AgMg7 (Fm-3m) by DFT-r2SCAN => ΔHf -0.01 eV per atom
CHf3N3Ta (P4/mmm) by BEEF-vdW => ΔHf -1.39 eV per atom
Ni8RhTi2 (C2/m) by DFT-PBEsol => ΔHf -0.34 eV per atom
Ba8In3 (P-1) by DFT-r2SCAN => ΔHf -0.38 eV per atom
Ga2S3 (P-3m1) by r2SCAN+rVV10 => ΔHf -0.75 eV per atom [measured: Ga2S3 (Cc): formation enthalpy -122.8 kcal/mol (298 K)]
SiS2-type beryllium chloride by revTPSS (remark: it relaxed far from the starting structure) => ΔHf -1.46 eV per atom [measured: formation enthalpy -494 kJ/mol (SiS2 type)]
Ag5S4Sb (Cmc2_1) by vdW-DF-cx => ΔHf -0.10 eV per atom
NO5Pu3 (C2/c) by r2SCAN+U => ΔHf -3.09 eV per atom
NiPSiZr (P4/nmm) by DFT-r2SCAN => ΔHf -0.92 eV per atom
CdHfK2Se4 (P2/m) by r2SCAN+rVV10 => ΔHf -1.34 eV per atom
rhombohedral cesium germanium iodide by AM05 => ΔHf -0.81 eV per atom
Y2AlSn2 (P4/mbm) by DFT-r2SCAN => ΔHf -0.60 eV per atom